Computed values

PbK₂SSe (No. 2), Te atom occupying a Se lattice site, 1 of 6 replaced
functional: HISS
computed widest gap near the Fermi level: 1.853 eV
computed gap between filled and empty levels: 1.853 eV

AGGS (AgGaGeS₄) (No. 82), Sb atom occupying a Ge lattice site
functional: r2SCAN with HSE06 band edges
zero phonon line (hole capture at charge -1): 1.65 eV
relaxation energy (hole capture at charge -1): 0.47 eV
mean phonon energy (hole capture at charge -1): 26 meV
lower bound on the Huang Rhys factor (hole capture at charge -1): 18.5
classical barrier to nonradiative capture (hole capture at charge -1): 0.73 eV
emission peak if radiative (hole capture at charge -1): 1.18 eV

ericlaxmanite (Cu₄O₉As₂)
functional: r2SCAN+U
electrons per atom (filled shells, O 2p): 5.1
band centre from the valence band top (filled shells, O 2p): -2.99 eV

film of SnS (100) [Pnma] on MgSiAs₂ (100) [I4̄2d]
functional: r2SCAN+rVV10 with HSE06 band edges
valence offset (film less substrate): -0.48 eV
conduction offset (film less substrate): -1.00 eV